Computed values

NiHf2 (Fm-3m); MACE-MPA-0 (machine-learned potential); unit-cell volume (12 atoms): 239.0 Å³
Zr<sub>4</sub>MnCu intermetallic (P4/mcc, No. 124); DFT (r2SCAN); unit-cell volume: 233.8 Å³; number of atoms in the cell: 12
chalcopyrite CdGeAs<sub>2</sub>; DFT (LDA); unit-cell volume (16 atoms): 389.2 Å³
samarium nickel aluminum germanide (Sm<sub>2</sub>NiAl<sub>6</sub>Ge<sub>4</sub>) (R-3m, No. 166); DFT-PBE; unit-cell volume (hexagonal axes, Z = 3): 781.6 Å³